Computed values

Task: estimate the r2SCAN result for Gd5Y3O12 (space group I212121).
Answer: mean Gd Bader volume 15.3 Å^3, mean Y Bader volume 13.0 Å^3 and mean O Bader volume 16.1 Å^3

Q: What does r2SCAN+rVV10 with HSE06 band edges give for F-43m AlAs(110) on Pmmm KAuO2(010)?
A: The valence band offset (AlAs relative to KAuO2) is -0.71 eV and the conduction band offset (AlAs relative to KAuO2) is -1.63 eV.